Q: What does r2SCAN+rVV10 with HSE06 band edges give for P-3m1 Ag₂F(10-10) on top of Pnma Sb₂Se₃(100) (remark: this method failed a lab check: a barrier's change between two metals on one substrate)?
A: The Schottky barrier to the conduction band is 0.23 eV and the Schottky barrier to the valence band is 1.11 eV.

Task: estimate the r²SCAN result for Zn2VN3 (Imm2).
Answer: magnetic moment 0.00 Bohr magnetons per atom

Task: estimate the HSE result for the monoclinic Cd₂OS(3 0 -1) surface (Cm, monoclinic) (Cd termination above CdO₂S₂, from the bulk band edges).
Answer: surface electron affinity (EA) 5.07 eV

Q: What does r²SCAN give for AlSiZrBOxNy glass (Al:Si:Zr:B = 37:34:15:14, O:N = 67:33) (remark: a learned potential made the glass)?
A: The total dielectric constant (electronic + ionic) is 8.79.

Q: What does r2SCAN + spin-orbit coupling give for holes in orthorhombic AlO₅TiY (Pbam, orthorhombic) (remark: The holes are so heavy that they may hop rather than move in bands, which the calculation assumes)?
A: The maximum power factor divided by relaxation time at 300 K is 8.9 ×10¹⁰ W/(m K² s), the maximum power factor divided by relaxation time at 600 K is 10 ×10¹⁰ W/(m K² s) and the maximum power factor divided by relaxation time at 900 K is 12 ×10¹⁰ W/(m K² s).

Task: estimate the HSE06 + spin-orbit coupling result for weberite-type Ag₂O₇Te₂.
Answer: Seebeck tensor component Saa at 600 K without doping -514 uV/K, Seebeck tensor component Saa at 900 K without doping -356 uV/K, thermoelectric power of the undoped crystal parallel to the b axis at 600 K -470 uV/K, thermoelectric power of the undoped crystal parallel to the b axis at 900 K -335 uV/K, undoped c-axis Seebeck coefficient at 600 K -476 uV/K and undoped c-axis Seebeck coefficient at 900 K -347 uV/K

Task: estimate the Boltzmann equation in r2SCAN+rVV10 result for tetragonal AlHgInSe₄ (I-4, tetragonal).
Answer: off-diagonal share of the lattice thermal conductivity at 300 K from r2SCAN Boltzmann transport 3.44 %, ratio of maximum to minimum directional lattice thermal conductivity at 300 K from the Boltzmann transport equation with the r2SCAN functional 1.04, lowest directional κL at 300 K (r2SCAN, phonon BTE) 1.70 W/m·K, average frequency-normalised phonon linewidth at 300 K (Boltzmann transport, r2SCAN) 2.03 % and κl,avg (300 K, phonon BTE, r2SCAN) 1.75 W/m·K

Q: What does r2SCAN+U give for monoclinic Br₈CeNa₂Pu (P2/m, monoclinic)?
A: The Ce 5d orbital occupancy per atom is 1.6, the Ce 4f orbital occupancy per atom is 1.2, the cerium 4f band centre (filled states only, valence band top at zero) is -0.13 eV, the Pu 6d orbital occupancy per atom is 1.8, the Pu 5f orbital occupancy per atom is 5.2 and the plutonium 5f band centre (filled states only, valence band top at zero) is -0.89 eV.

Task: estimate the r2SCAN+rVV10 result for tetragonal InPd₅Se₂ (I4/mmm, tetragonal).
Answer: ⟨q_Bader⟩(Pd) -0.12 e, ⟨q_Bader⟩(In) 0.85 e and ⟨q_Bader⟩(Se) -0.12 e

Q: What does r2SCAN + spin-orbit coupling give for monoclinic scandium sesquitelluride (Sc₂Te₃) (C2/m, monoclinic) (remark: The undoped crystal's own electrons and holes change the coefficient by 10 μV/K or more up to 10¹⁹ per cm³ at 300 K, up to 10²⁰ at 600 K and up to 10²⁰ at 900 K, and the second set's often at heavier doping and lower temperature too. Those values, of which some even have their sign reversed, hang on the overlap, and on giving electrons and holes the same relaxation time. r2SCAN can close a real gap. HSE06 gives these bands a gap of 0.22 eV)?
A: The Seebeck coefficient α without doping (third most conductive axis, T = 300 K) is -7 uV/K, the Seebeck coefficient α without doping (third most conductive axis, T = 600 K) is -15 uV/K and the Seebeck coefficient α without doping (third most conductive axis, T = 900 K) is -17 uV/K.

Task: estimate the r²SCAN result for monoclinic CuIn (C2/m, monoclinic).
Answer: density of states at the Fermi level 0.24 per eV per atom

Task: estimate the r2SCAN+rVV10 shifted to the HSE06 gap result for Cs2RbMgCl5 (Immm).
Answer: refractive index in the long-wavelength limit 1.62, ion-clamped dielectric constant 2.63, refractive index n (λ = 589 nm) 1.64, long-wavelength Δn 0.018, double refraction for 589 nm light 0.019 and Abbe's number 50

Task: estimate the PBEsol+DMFT result for cubic CoMgRuZr (F-43m, cubic).
Answer: largest long-lived d-shell local moment in the paramagnetic state 0.187 μB, maximum instantaneous local moment of a d shell 1.414 μB and quasiparticle mass enhancement 1.235

Task: estimate the r²SCAN result for rhombohedral As₃SbSc₈Te₄ (R-3m, rhombohedral).
Answer: shortest Sc–As distance 2.71 angstrom, shortest Sc–Sb distance 2.84 angstrom and shortest Sc–Te distance 2.92 angstrom

Task: estimate the r2SCAN+rVV10 result for Ag3Ru4Te8SBr (P21).
Answer: crystal density 8.03 g/cm³, E_hull (compound itself excluded from the hull) 57 meV/atom and cohesive energy 3.91 eV atom⁻¹

Task: estimate the r2SCAN+U result for trigonal Ba₃NiO₉Sn₂ (P-3m1, trigonal).
Answer: volume 13.5 Å³/atom